Simulation summary

Calculations on CeZn [Pm-3m] with r²SCAN yield a net magnetic moment μ of 0.00 Bohr magnetons per atom.